First-principles data

Within DFT (PBEsol), the (110) surface plane of ordered W0.625Mo0.375 (P4/mmm, #123) (11.1 Å thin film) is found to have a work function of 4.76 eV.
Within r2SCAN+SOC, Hf2ZrPd4Sb4 (I-42m, #121) (remark: The undoped crystal's own electrons and holes change the coefficient by 10 μV/K or more up to 10¹⁹ per cm³ at 900 K, and the second set's often at heavier doping and lower temperature too. Those values hang on the gap, and on giving electrons and holes the same relaxation time. HSE06 gives these bands a gap of 0.93 eV) is found to have a undoped conductivity over relaxation time (a, 600 K) of 0.0040 ×10¹⁸ per Ω m s, a undoped conductivity over relaxation time (a, 900 K) of 0.12 ×10¹⁸ per Ω m s, a undoped conductivity over relaxation time (c, 600 K) of 0.0045 ×10¹⁸ per Ω m s and a undoped conductivity over relaxation time (c, 900 K) of 0.12 ×10¹⁸ per Ω m s.
CuNi2IO6 (R3, #146) was studied in DFT (PBEsol), where its density equals 6.442 g/cm³, its mean distance to the nearest neighbour equals 1.963 Å, its lattice constant a equals 5.210 Å and its mean distance from the Cu site to its 6 nearest neighbours equals 2.146 Å.
Within DFT (r2SCAN), Tutton salt Rb2Cu(SO4)2·6H2O is found to have an elastic constant (C44) of 9.8 GPa, an elastic constant (C55) of 16.5 GPa, an elastic constant (C66) of 6.9 GPa, an elastic constant (C15) of -7.3 GPa, an elastic constant (C25) of 1.2 GPa and an elastic constant (C35) of -3.3 GPa.
Co3Cu5 (P4/mmm, #123) was studied in DFT (LDA), where its density of states within about 0.2 eV of the Fermi level equals 0.923 states/eV per atom, its spin polarisation near the Fermi level equals -59.56 %, its largest spin moment on one atom equals 1.520 μB, its magnetocrystalline anisotropy (positive for an easy axis) equals 0.090 meV/atom, its magnetocrystalline anisotropy per volume (positive for an easy axis) equals 1.370 MJ/m³ and its orbital moment of the most magnetic element equals 0.067 μB.
Within DFT (r2SCAN), La2MnGe3 (Fmmm) is found to have a volume of 23.5 Å³ per atom.
Within Boltzmann equation in r2SCAN+rVV10, IrTe6Br3 (R-3c, #167) is found to have a share of the lattice thermal conductivity that is tunnelling between modes at 300 K by the Boltzmann equation in r2SCAN of 11.00 %, a ratio of the best direction's lattice thermal conductivity to the worst's at 300 K by the Boltzmann equation in r2SCAN of 4.54, a lattice thermal conductivity in its worst direction at 300 K by the Boltzmann equation in r2SCAN of 0.48 W/(m K), a mean width of the phonons, as a share of their frequency, at 300 K by the Boltzmann equation in r2SCAN of 2.10 % and a mean lattice thermal conductivity at 300 K by the Boltzmann equation in r2SCAN of 1.05 W/(m K).
P63/mmc WS2(0001) on P-3m1 TiS2(0001) was studied in r2SCAN+rVV10, where its work of separation equals 0.32 J/m², its shortest distance across equals 3.29 Å and its interface dipole equals -0.41 eV.
Within DFT (PBEsol), 2H delafossite AgAlO2 (shear strain of +2.25% between the [11-20] and [0001] directions) is found to have an energy relative to the unstrained cell of 0.341 meV/atom and a shear stress of 0.443 GPa.
Within DFT (r2SCAN), SiP2O7 (P2_1/c, #14) (300 K) is found to have a lattice thermal conductivity within one 100 nm grain (a) of 15 W/(m K), a lattice thermal conductivity within one 100 nm grain (b) of 10 W/(m K) and a lattice thermal conductivity within one 100 nm grain (c) of 12 W/(m K).
TiMoRu3Co3 (P-4m2, #115) was studied in DFT (r2SCAN), where its volume equals 12.6 Å³ per atom.
La4Mn3TiO12 (P-1) was studied in r2SCAN+U, where its nearest neighbours (Mn–O) equals 1.91 Å, its nearest neighbours (Ti–O) equals 1.96 Å and its nearest neighbours (La–O) equals 2.40 Å.